Task: estimate the r2SCAN result for orthorhombic Ba2 Mn1 O4 (space group Pnma, no. 62).
Answer: volume of the conventional unit cell (28 atoms) 464.0 Å³